Compound  Symmetry  Case  Theory  Remark  Result
orthorhombic Al₆P₅As  Pmm2, orthorhombic  keeping the Ga₆P₅As lattice  PBEsol  -  computed minimum direct band gap 1.252 eV
Y2O2.812Se0.188  Ia-3  random alloy  HSE06  -  computed band gap with SOC 4.17 eV
hexagonal Gd₅Sb₃  P6₃/mcm, hexagonal  -  r2SCAN+rVV10  -  Sb-site V_zz 6.51 ×10²¹ V/m²; electric field gradient asymmetry η at the antimony nucleus 0.33; absolute value of the nuclear quadrupole coupling constant of antimony 85.5 MHz; max. NQR freq. (Sb) 25.1 MHz
monoclinic Pb₂CdPuO₆  C2/m, monoclinic  -  r²SCAN  -  conduction-band density-of-states effective mass 10 m_0; CB effective density of states at 300 K 8.1e+20 per cm³; energy separation to the next conduction band of the same spin 0.00 eV; hole effective mass m_h* 20 m_0; hole DOS effective mass 10 m_0; effective density of states in the valence band at 300 K 8.5e+20 per cm³
Tl3CeSe3  P21/m  -  r2SCAN+rVV10  -  computed smallest direct gap 0.24 eV; computed band gap with SOC 0.12 eV
La4Ni3C5  C2/m  -  r²SCAN  -  44 component of the elastic stiffness tensor in Voigt notation 26.1 GPa; 55 component of the elastic stiffness tensor in Voigt notation 62.4 GPa; 66 component of the elastic stiffness tensor in Voigt notation 21.8 GPa; 15 component of the elastic stiffness tensor in Voigt notation -16.3 GPa; 25 component of the elastic stiffness tensor in Voigt notation 20.1 GPa; 35 component of the elastic stiffness tensor in Voigt notation -3.1 GPa
(101̄7)-oriented rhombohedral MgHfN₂ surface  R3̄m, rhombohedral  outermost layer half a layer of Mg, subsurface N, from the bulk band edges  HSE06  -  surface ionization potential 4.2 eV
orthorhombic K₃GaBi₂  Ibam, orthorhombic  -  HSE06  -  computed smallest direct gap 0.60 eV; computed band gap with SOC 0.08 eV; computed minimum vertical band gap in the presence of SOC 0.08 eV
Cs2Na3LiSbAs  Pm  -  r2SCAN+D3(BJ)  doubtful  relative permittivity ε_r (electronic contribution, averaged over directions) 6.100; direction-averaged n(0) 2.470
orthorhombic RbLiHfS₃  Cmcm, orthorhombic  -  r²SCAN  -  splitting of the top two valence bands 0.06 eV
TaN  I41md  -  r2SCAN with spin–orbit coupling  The undoped crystal's own electrons and holes change the coefficient by 10 μV/K or more up to 10¹⁸ per cm³ at 600 K and up to 10¹⁹ at 900 K, and the second set's often at heavier doping and lower temperature too. Those values hang on the gap, and on giving electrons and holes the same relaxation time. r2SCAN usually makes a gap too narrow. HSE06 gives these bands a gap of 0.75 eV  intrinsic conductivity per unit relaxation time (σ/τ) at T = 300 K 9.9e-05 ×10¹⁸ per Ω m s; intrinsic conductivity per unit relaxation time (σ/τ) at T = 600 K 0.046 ×10¹⁸ per Ω m s; intrinsic conductivity per unit relaxation time (σ/τ) at T = 900 K 0.47 ×10¹⁸ per Ω m s
orthorhombic Li₂Fe₂SiO₆  C222, orthorhombic  -  r2SCAN+U shifted to the HSE06 gap  -  direct optical absorption onset E_onset at 1 μm⁻¹ 4.55 eV; computed absorption threshold measured from the band-gap energy 0.08 eV; direct optical absorption onset E_onset at 10 μm⁻¹ 4.66 eV; direct-transition absorption coefficient α(589 nm) 0.00 per μm; limiting efficiency of a 0.5-micrometre-thick solar cell based on the direct absorption spectrum 0.0 %
tetragonal BaPd₂SnSb  P4/nmm, tetragonal  -  r²SCAN  -  width of the hyperbolic region 0.00 eV; mean interband ε″ (800–2500 nm) 26
orthorhombic Mn₃PdAl₄  Pmmm, orthorhombic  -  r2SCAN with spin–orbit coupling  -  orbital magnetic moment of palladium with spins along the b axis 0.015 μ_B
silver(111) (Fm3̄m)/SrZn₂P₂(101̄1) (P3̄m1), lattice match 4  -  -  r2SCAN+rVV10  this method failed a lab check: work of separation  work of separation per unit area 1.04 J/m^2
orthorhombic In₄S₄TeSe  Imm2, orthorhombic  -  PET-OMAD-S (machine-learned potential)  -  V/N 31 Å^3/atom
hexagonal WMoTe₂Se₂  P6̄m2, hexagonal  Re_W defect  r2SCAN+rVV10 with HSE06 band edges  -  E_ZPL (hole capture, initial charge 0) 0.68 eV; reorganisation energy λ for hole capture by a centre of charge 0 0.19 eV; average phonon energy for hole capture in charge state 0 16 meV; lower bound on the electron–phonon coupling strength (Huang–Rhys S) for hole capture at defect charge 0 11.6; classical activation barrier to radiationless hole capture at a centre of charge 0 0.32 eV; E_em (radiative h⁺ capture, initial charge 0) 0.49 eV
trigonal RbZnSbBr₆  P312, trigonal  -  HSE06  -  computed E_g 3.7 eV
Gd3Au3Bi4  I-43d  -  r2SCAN+rVV10  -  pressure derivative of the band gap 21.0 meV/GPa; computed band gap volume deformation potential -1.68 eV; computed a_V (lowest direct gap) -1.79 eV; d ln μ/d ln V of the magnetic moment μ 0.03; bulk modulus B 79.9 GPa
Mo2Pd3Au3  Pmmm  1 + 1 superlattice  r2SCAN-L  -  computed E_g 0.0 eV
CsInP2Se7  C2  -  HSE06  -  computed E_g 2.2 eV
monoclinic SrPb₅Te₆  C2/m, monoclinic  biaxial ε_∥ = +4.5%, (010) plane  DD-RSH-CAM  -  computed minimum direct band gap 1.353 eV
rhombohedral Ni₄Be₃Si  R3̄m, rhombohedral  -  r²SCAN  -  width of the hyperbolic region 0.00 eV; mean interband ε″ (800–2500 nm) 22
monoclinic Ca₅Si₂N₆  C2/c, monoclinic  600 K  r²SCAN  -  cubic anharmonic force as a percentage of the harmonic force at classical thermal displacements 19; percent 4-phonon contribution to τ⁻¹ of heat-carrying phonons 26; coherence contribution to lattice thermal conductivity in percent 49